Simulation summary

* Cr3CN (Cmcm): PBEsol reflectance at 589 nm 62.31 %, refractive index at 589 nm 2.766, extinction coefficient at 589 nm 3.895, refractive index at 193 nm 1.890, extinction coefficient at 193 nm 2.602
* MnTaMoO6 (P42nm), 300 K: r²SCAN+U median mean free path of heat carriers 19 nm, median group velocity of heat-carrying phonons 3.0 km/s, median relaxation time τ of the heat carriers 4.8 ps
* YOF, V_O migration, rhombohedral, charge state +2: r2SCAN (remark: not checked against measurements) E_m (shortest jump, 2.78 Å) 0.83 eV
* TlGaCr2O8 (P-3m1): r2SCAN V_zz at the Tl nucleus -8.72 ×10²¹ V/m², Tl quadrupolar asymmetry parameter η_Q 0.00, V_zz at the Ga nucleus -0.53 ×10²¹ V/m², Ga quadrupolar asymmetry parameter η_Q 0.00, Ga quadrupolar coupling constant C_Q (absolute value) 2.19 MHz, highest Ga NQR frequency 1.09 MHz